Calculations on Hf2ZrTiS8 (space group Pm, monoclinic) with HSE06+D3 yield an average bond length from Zr to its 6 closest atoms of 2.540 Å and an average bond length from Ti to its 6 closest atoms of 2.447 Å.